Simulation summary

Formula	Space group	Method	Result
InVO4-V	-	PET-OMat-S (machine-learned potential)	unit cell volume (Z = 2) 138.0 Å³; volume per atom 11.50 Å³
Al3P2Sb	#44	DFT-LDA	unit cell volume 269.8 Å³; number of atoms in the cell 12
cubic CsPbCl3	Pm-3m	HSEsol	unit cell volume 177.8 Å³; number of formula units Z 1; volume per atom 35.57 Å³
magnesium lead sulfide MgPb3S4	#166	DFT (r2SCAN)	unit cell volume (hexagonal axes, Z = 3) 584.6 Å³; volume per atom 24.36 Å³